Crystal, Space group, Functional, Result
EuY3S6, P21/m, r2SCAN meta-GGA, states at the Fermi level per eV per atom of its element (Eu 5d) 0.054; states at the Fermi level per eV per atom of its element (Eu 4f) 3.19; states at the Fermi level per eV per atom of its element (Y 4d) 0.037; states at the Fermi level per eV per atom of its element (S 3p) 0.32
Pt2 Sb1 Sn1 Sr1, P2₁/m, r2SCAN meta-GGA, states at the Fermi level per eV per atom of its element (Sr 4d) 0.35; states at the Fermi level per eV per atom of its element (Pt 5d) 0.29; states at the Fermi level per eV per atom of its element (Sn 5s) 0.051; states at the Fermi level per eV per atom of its element (Sn 5p) 0.33; states at the Fermi level per eV per atom of its element (Sb 5s) 0.042; states at the Fermi level per eV per atom of its element (Sb 5p) 0.46
As2 La1 Sb1, Cm, r2SCAN+rVV10, states at the Fermi level per eV per atom of its element (La 5d) 0.004; states at the Fermi level per eV per atom of its element (La 4f) 0.002; states at the Fermi level per eV per atom of its element (Sb 5s) 0.004; states at the Fermi level per eV per atom of its element (Sb 5p) 0.017; states at the Fermi level per eV per atom of its element (As 4s) 0.002; states at the Fermi level per eV per atom of its element (As 4p) 0.010
Pd5 Pt1 Ti6, Immm, r2SCAN meta-GGA, states at the Fermi level per eV per atom of its element (Ti 3d) 1.11; states at the Fermi level per eV per atom of its element (Pd 4d) 0.25; states at the Fermi level per eV per atom of its element (Pt 5d) 0.28
Sb3 Sc5, Pnma, r2SCAN meta-GGA, states at the Fermi level per eV per atom of its element (Sc 3d) 0.85; states at the Fermi level per eV per atom of its element (Sb 5s) 0.004; states at the Fermi level per eV per atom of its element (Sb 5p) 0.057
Cu5 Hf3, P4/mmm, r2SCAN meta-GGA, states at the Fermi level per eV per atom of its element (Hf 5d) 0.69; states at the Fermi level per eV per atom of its element (Cu 3d) 0.072
La1 Pt2 Sc1 Zn2, P-3m1, r2SCAN meta-GGA, states at the Fermi level per eV per atom of its element (La 5d) 1.15; states at the Fermi level per eV per atom of its element (La 4f) 0.16; states at the Fermi level per eV per atom of its element (Sc 3d) 1.51; states at the Fermi level per eV per atom of its element (Pt 5d) 0.20; states at the Fermi level per eV per atom of its element (Zn 3d) 0.010
PrNiGa2, Cmmm, r2SCAN meta-GGA, states at the Fermi level per eV per atom of its element (Pr 5d) 0.80; states at the Fermi level per eV per atom of its element (Ni 3d) 0.53; states at the Fermi level per eV per atom of its element (Ga 4s) 0.020; states at the Fermi level per eV per atom of its element (Ga 4p) 0.44
Au1 Bi2 Pd3 Sb6, R-3, r2SCAN meta-GGA, states at the Fermi level per eV per atom of its element (Pd 4d) 0.18; states at the Fermi level per eV per atom of its element (Au 5d) 0.12; states at the Fermi level per eV per atom of its element (Bi 6s) 0.037; states at the Fermi level per eV per atom of its element (Bi 6p) 0.37; states at the Fermi level per eV per atom of its element (Sb 5s) 0.054; states at the Fermi level per eV per atom of its element (Sb 5p) 0.33
La2 P2 Rh5, P4/mmm, r2SCAN meta-GGA, states at the Fermi level per eV per atom of its element (La 5d) 0.19; states at the Fermi level per eV per atom of its element (La 4f) 0.029; states at the Fermi level per eV per atom of its element (Rh 4d) 0.21; states at the Fermi level per eV per atom of its element (P 3p) 0.14
P5 Yb1, P2₁, r2SCAN meta-GGA, states at the Fermi level per eV per atom of its element (Yb 5d) 0.12; states at the Fermi level per eV per atom of its element (Yb 4f) 1.69; states at the Fermi level per eV per atom of its element (P 3p) 0.12
Al2 Ba1 Mg3, C2/m, r2SCAN meta-GGA, states at the Fermi level per eV per atom of its element (Ba 5d) 0.59; states at the Fermi level per eV per atom of its element (Al 3p) 0.85
Ag1 Ce1 I6, P-1, r2SCAN+rVV10, states at the Fermi level per eV per atom of its element (Ag 4d) 0.25; states at the Fermi level per eV per atom of its element (Ce 5d) 0.019; states at the Fermi level per eV per atom of its element (Ce 4f) 0.22; states at the Fermi level per eV per atom of its element (I 5p) 0.24
Ga2 Pd4 Y1, P4₂/mnm, r2SCAN meta-GGA, states at the Fermi level per eV per atom of its element (Y 4d) 0.51; states at the Fermi level per eV per atom of its element (Pd 4d) 0.20; states at the Fermi level per eV per atom of its element (Ga 4s) 0.046; states at the Fermi level per eV per atom of its element (Ga 4p) 0.39
Ga4 Ir2 Ru1, I4/mmm, r2SCAN meta-GGA, states at the Fermi level per eV per atom of its element (Ru 4d) 0.52; states at the Fermi level per eV per atom of its element (Ir 5d) 0.29; states at the Fermi level per eV per atom of its element (Ga 4s) 0.055; states at the Fermi level per eV per atom of its element (Ga 4p) 0.18
La4 Pd3 Te8, P-4m2, r2SCAN+rVV10, states at the Fermi level per eV per atom of its element (La 5d) 0.069; states at the Fermi level per eV per atom of its element (La 4f) 0.040; states at the Fermi level per eV per atom of its element (Pd 4d) 0.032; states at the Fermi level per eV per atom of its element (Te 5s) 0.008; states at the Fermi level per eV per atom of its element (Te 5p) 0.18
B2 Co1 Mn1, Amm2, r2SCAN meta-GGA, states at the Fermi level per eV per atom of its element (Mn 3d) 0.53; states at the Fermi level per eV per atom of its element (Co 3d) 0.72; states at the Fermi level per eV per atom of its element (B 2p) 0.14
TiTa2W8, C2/m, r2SCAN meta-GGA, states at the Fermi level per eV per atom of its element (Ti 3d) 0.64; states at the Fermi level per eV per atom of its element (Ta 5d) 0.48; states at the Fermi level per eV per atom of its element (W 5d) 0.34
Ba3 O9 Sc1 Sn2, P-3m1, r2SCAN meta-GGA, states at the Fermi level per eV per atom of its element (Ba 5d) 0.033; states at the Fermi level per eV per atom of its element (Sc 3d) 0.013; states at the Fermi level per eV per atom of its element (Sn 5s) 0.00; states at the Fermi level per eV per atom of its element (Sn 5p) 0.010; states at the Fermi level per eV per atom of its element (O 2p) 0.66
Cu1 Y6 Zn5, Cmmm, r2SCAN meta-GGA, states at the Fermi level per eV per atom of its element (Y 4d) 1.21; states at the Fermi level per eV per atom of its element (Cu 3d) 0.14; states at the Fermi level per eV per atom of its element (Zn 3d) 0.019
Eu2VMoO6, P-1, r2SCAN+U, states at the Fermi level per eV per atom of its element (Eu 5d) 0.044; states at the Fermi level per eV per atom of its element (Eu 4f) 4.16; states at the Fermi level per eV per atom of its element (V 3d) 0.43; states at the Fermi level per eV per atom of its element (Mo 4d) 0.092; states at the Fermi level per eV per atom of its element (O 2p) 0.069
Sc2CuZn2, C2/m, r2SCAN meta-GGA, states at the Fermi level per eV per atom of its element (Sc 3d) 1.18; states at the Fermi level per eV per atom of its element (Cu 3d) 0.084; states at the Fermi level per eV per atom of its element (Zn 3d) 0.013
Cr3 Rh1 Te8, R-3m, r2SCAN+rVV10, states at the Fermi level per eV per atom of its element (Cr 3d) 0.30; states at the Fermi level per eV per atom of its element (Rh 4d) 0.52; states at the Fermi level per eV per atom of its element (Te 5s) 0.010; states at the Fermi level per eV per atom of its element (Te 5p) 0.46
Ge1 In1 La1, P3m1, r2SCAN meta-GGA, states at the Fermi level per eV per atom of its element (La 5d) 0.19; states at the Fermi level per eV per atom of its element (La 4f) 0.058; states at the Fermi level per eV per atom of its element (In 5s) 0.023; states at the Fermi level per eV per atom of its element (In 5p) 0.043; states at the Fermi level per eV per atom of its element (Ge 4s) 0.009; states at the Fermi level per eV per atom of its element (Ge 4p) 0.10